At the r2SCAN shifted to the HSE06 gap level, Sr2TmNbO6 (space group Imm2) shows an a-axis refractive index at 589 nm of 2.04, a n (E ∥ b, λ = 589 nm) of 2.04 and a refractive index at 589 nm for light polarized along c of 2.03.